First-principles data

Formula & Symmetry & Case & Functional & Absorption coefficient at 193 nm on HSE06's bands [per μm] & Electronic permittivity by independent particles on HSE06's bands & Abbe number on HSE06's bands \\
\hline
tetragonal PbCm2S4 & I-42d & wavelength: 193 & HSE06 with independent particles & 151.53 & 8.27 & 10.0 \\